Simulation summary

tetragonal Ga2BeCo3 (#123) | r2SCAN | total spin moment 0.00 μB/formula unit
trigonal AlBaBO4 (#158) | r2SCAN | total spin moment 0.00 μB/formula unit
SrPt3Al2 (P6/mmm) | PBEsol | total spin moment 0.00 μB/formula unit
monoclinic Ti3Se4 (#12) | PBEsol | total spin moment 0.00 μB/formula unit
trigonal AlGaCl6 (#162) | r2SCAN+rVV10 | total spin moment 0.00 μB/formula unit
Ti3NiPd2 (Cmmm) | r2SCAN | total spin moment 0.00 μB/formula unit
hexagonal Ni6GeSi2 (#189) | r2SCAN | total spin moment 0.00 μB/formula unit
trigonal IrBaGeO6 (#149) | PBEsol+SOC (remark: other calculations of this phase find no net moment) | total spin moment 1.45 μB/formula unit
orthorhombic Co3GeSi (#63) | WC (remark: another spin order may be lower) | total spin moment 1.18 μB/formula unit
monoclinic Sc2(CN2)3 (scandium carbodiimide) (#12) | r2SCAN+rVV10 | total spin moment 0.00 μB/formula unit
orthorhombic Ta2MnCu3Rb6Se4S8 (#70) | r2SCAN (remark: the magnetic order is undecided) | total spin moment 2.00 μB/formula unit
tetragonal BeScP (#129) | r2SCAN | total spin moment 0.00 μB/formula unit
MnFeCo6Si8 (R3) | PBE (remark: another spin order may be lower) | total spin moment 2.32 μB/formula unit
monoclinic Pb2(SO4)F2 (lead fluoride sulfate) (#15) | r2SCAN+rVV10 | total spin moment 0.00 μB/formula unit
monoclinic PdCaSi (#14) | r2SCAN | total spin moment 0.00 μB/formula unit
KSrFe4P4 (Cmmm) | r2SCAN | total spin moment 0.00 μB/formula unit